Calculated properties

C10H20N2O3 (P1)
functional: r2SCAN+rVV10
density-of-states mass of conduction electrons: 6.4 m_0
effective density of states for electrons at T = 300 K: 4e+20 cm⁻³
energy difference between the first and second conduction bands: 0.04 eV
density-of-states mass md* for holes: 16 m_0
valence band effective density of states Nv at 300 K: 1.6e+21 cm⁻³
energy separation between the two highest valence bands: 0.02 eV

C11H15ClN2O2 (P21/m)
functional: r2SCAN+rVV10
density-of-states mass of conduction electrons: 6.3 m_0
effective density of states for electrons at T = 300 K: 4e+20 cm⁻³
energy difference between the first and second conduction bands: 0.08 eV
mh*: 10 m_0
density-of-states mass md* for holes: 8.3 m_0
valence band effective density of states Nv at 300 K: 6e+20 cm⁻³

FrUI6 (C2)
functional: r2SCAN+U
density-of-states mass of conduction electrons: 11 m_0
effective density of states for electrons at T = 300 K: 8.7e+20 cm⁻³
energy separation to the next conduction band of the same spin: 0.01 eV
mh*: 1.8 m_0
density-of-states mass md* for holes: 1.8 m_0
valence band effective density of states Nv at 300 K: 6.3e+19 cm⁻³

Cs2LiBiF6 (Fm-3m)
functional: r2SCAN
density-of-states mass of conduction electrons: 2.7 m_0
effective density of states for electrons at T = 300 K: 1.1e+20 cm⁻³
energy difference between the first and second conduction bands: 0.00 eV
mh*: 3.4 m_0
density-of-states mass md* for holes: 9.7 m_0
valence band effective density of states Nv at 300 K: 7.5e+20 cm⁻³